Computed values

| formula | symmetry | method | result |
|---|---|---|---|
| K3DyOs2O9 | P-3m1 | DFT (r2SCAN) | energy above hull 0.0 meV/atom; states at Fermi level 0.27 per eV per atom; unenhanced Sommerfeld coefficient 9.4 mJ/(mol K²); density 6.82 g/cm³; net moment without 4f moments 0.00 μB per formula unit; formation energy with spin-orbit coupling -1.918 eV/atom |
| Sc-Ni-Pd-Sn compound ScNiPdSn | F4̄3m | DFT (r2SCAN) | energy above hull 35 meV/atom; cohesive energy 4.69 eV/atom; states at Fermi level 0.49 per eV per atom; unenhanced Sommerfeld coefficient 4.60 mJ/(mol K²); density 8.36 g/cm³; formation energy with spin-orbit coupling -0.676 eV/atom |
| hafnium vanadium boride (HfVB₄) | P6/mmm | DFT (r2SCAN) | energy above hull 41 meV/atom; cohesive energy 6.85 eV/atom; states at Fermi level 0.30 per eV per atom; unenhanced Sommerfeld coefficient 4.26 mJ/(mol K²); density 8.56 g/cm³; formation energy with spin-orbit coupling -0.881 eV/atom |
| Sc-Ni-Rh compound Sc₂NiRh₃ | R3̄m | DFT (r2SCAN) | energy above hull 53 meV/atom; cohesive energy 5.54 eV/atom; states at Fermi level 0.70 per eV per atom; unenhanced Sommerfeld coefficient 9.90 mJ/(mol K²); density 8.19 g/cm³ |
| La₆Ge₂PSe₃ | C2/m | r²SCAN+rVV10 | energy above hull 0.0 meV/atom; cohesive energy 5.60 eV/atom; states at Fermi level 0.22 per eV per atom; unenhanced Sommerfeld coefficient 6.2 mJ/(mol K²); density 5.92 g/cm³ |
| Hf-Zr-Ti compound HfZr₁₄Ti | Amm2 | DFT (r2SCAN) | energy above hull 73 meV/atom; cohesive energy 5.60 eV/atom; states at Fermi level 1.13 per eV per atom; unenhanced Sommerfeld coefficient 42.7 mJ/(mol K²); density 6.79 g/cm³; formation energy with spin-orbit coupling 0.067 eV/atom |
| Cu-Au compound Cu₅Au | P4/mmm | DFT (r2SCAN) | energy above hull 40 meV/atom; cohesive energy 3.80 eV/atom; states at Fermi level 0.28 per eV per atom; unenhanced Sommerfeld coefficient 3.96 mJ/(mol K²); density 11.35 g/cm³; formation energy with spin-orbit coupling 0.007 eV/atom |
| palladium platinum germanide (PdPt₁₄Ge) | Cmmm | DFT (r2SCAN) | energy above hull 31 meV/atom; cohesive energy 5.53 eV/atom; states at Fermi level 1.01 per eV per atom; unenhanced Sommerfeld coefficient 37.9 mJ/(mol K²); density 19.59 g/cm³; formation energy with spin-orbit coupling -0.047 eV/atom |
| Sc-In compound ScIn₂ | Cmmm | DFT (r2SCAN) | energy above hull 0.0 meV/atom; cohesive energy 3.41 eV/atom; states at Fermi level 0.45 per eV per atom; unenhanced Sommerfeld coefficient 3.18 mJ/(mol K²); density 6.73 g/cm³ |
| hexagonal ZrBaSe₃ | P6₃/mmc | r²SCAN+rVV10 | energy above hull 76 meV/atom; cohesive energy 5.15 eV/atom; states at Fermi level 0.04 per eV per atom; unenhanced Sommerfeld coefficient 0.50 mJ/(mol K²); density 5.45 g/cm³ |
| Sc6IrAu5 | Cmmm | DFT (r2SCAN) | energy above hull 19 meV/atom; cohesive energy 4.92 eV/atom; states at Fermi level 0.58 per eV per atom; unenhanced Sommerfeld coefficient 16.6 mJ/(mol K²); density 10.59 g/cm³; formation energy with spin-orbit coupling -0.913 eV/atom |
| scandium tungsten silicide (ScWSi) | Pnma | DFT (r2SCAN) | energy above hull 4 meV/atom; cohesive energy 6.13 eV/atom; states at Fermi level 0.41 per eV per atom; unenhanced Sommerfeld coefficient 2.91 mJ/(mol K²); density 8.44 g/cm³; formation energy with spin-orbit coupling -0.563 eV/atom |
| Sr2In3Sn | Cm | DFT (r2SCAN) | energy above hull 51 meV/atom; cohesive energy 2.92 eV/atom; states at Fermi level 0.38 per eV per atom; unenhanced Sommerfeld coefficient 5.34 mJ/(mol K²); density 5.84 g/cm³; formation energy with spin-orbit coupling -0.580 eV/atom |
| Pd-Pt-Ag compound Pd₁₄PtAg | Amm2 | DFT (r2SCAN) | energy above hull 25 meV/atom; cohesive energy 4.11 eV/atom; states at Fermi level 1.22 per eV per atom; unenhanced Sommerfeld coefficient 45.9 mJ/(mol K²); density 12.29 g/cm³; formation energy with spin-orbit coupling 0.006 eV/atom |
| Ni-Cu-Zn compound NiCu₅Zn₆ | Immm | DFT (r2SCAN) | energy above hull 5 meV/atom; cohesive energy 2.88 eV/atom; states at Fermi level 0.27 per eV per atom; unenhanced Sommerfeld coefficient 7.8 mJ/(mol K²); density 8.65 g/cm³ |
| La-Au-In-Sn compound LaAu₂InSn | P4/nmm | DFT (r2SCAN) | energy above hull 0.0 meV/atom; cohesive energy 4.00 eV/atom; states at Fermi level 0.36 per eV per atom; unenhanced Sommerfeld coefficient 4.20 mJ/(mol K²); density 10.54 g/cm³; formation energy with spin-orbit coupling -0.731 eV/atom |
| La-Mg-In compound La₂Mg₃In₄ | Cmce | DFT (r2SCAN) | energy above hull 56 meV/atom; cohesive energy 2.95 eV/atom; states at Fermi level 0.53 per eV per atom; unenhanced Sommerfeld coefficient 11.16 mJ/(mol K²); density 5.64 g/cm³ |
| La-Au-In compound La₄Au₂In₅ | P2/m | DFT (r2SCAN) | energy above hull 89 meV/atom; cohesive energy 3.84 eV/atom; states at Fermi level 0.74 per eV per atom; unenhanced Sommerfeld coefficient 19.2 mJ/(mol K²); density 8.18 g/cm³; formation energy with spin-orbit coupling -0.707 eV/atom |
| V-W-Cr compound V₂W₅Cr | Pbam | DFT (r2SCAN) | energy above hull 67 meV/atom; cohesive energy 6.60 eV/atom; states at Fermi level 0.37 per eV per atom; unenhanced Sommerfeld coefficient 7.04 mJ/(mol K²); density 15.1 g/cm³; formation energy with spin-orbit coupling -0.006 eV/atom |
| NiBiSb | Pmn21 | DFT (r2SCAN) | energy above hull 83 meV/atom; cohesive energy 3.25 eV/atom; states at Fermi level 0.46 per eV per atom; unenhanced Sommerfeld coefficient 3.24 mJ/(mol K²); density 9.57 g/cm³; formation energy with spin-orbit coupling -0.059 eV/atom |
| yttrium gold germanide (Y₃Au₄Ge₄) | Immm | DFT (r2SCAN) | energy above hull 32 meV/atom; cohesive energy 4.51 eV/atom; states at Fermi level 0.20 per eV per atom; unenhanced Sommerfeld coefficient 5.3 mJ/(mol K²); density 10.12 g/cm³; formation energy with spin-orbit coupling -0.747 eV/atom |
| Ir₂GdLaP₂O₂ | P4mm | DFT (r2SCAN) | energy above hull 3 meV/atom; cohesive energy 6.48 eV/atom; states at Fermi level 0.24 per eV per atom; unenhanced Sommerfeld coefficient 4.56 mJ/(mol K²); density 9.66 g/cm³; formation energy with spin-orbit coupling -2.139 eV/atom |
| V-Fe-Al compound V₁₂FeAl₃ | Pmmm | DFT (r2SCAN) | energy above hull 75 meV/atom; cohesive energy 4.62 eV/atom; states at Fermi level 1.06 per eV per atom; unenhanced Sommerfeld coefficient 39.8 mJ/(mol K²); density 5.81 g/cm³ |
| Ta-W compound Ta₆W | C2/m | DFT (r2SCAN) | energy above hull 7 meV/atom; cohesive energy 7.99 eV/atom; states at Fermi level 1.04 per eV per atom; unenhanced Sommerfeld coefficient 17.15 mJ/(mol K²); density 17.01 g/cm³; formation energy with spin-orbit coupling -0.032 eV/atom |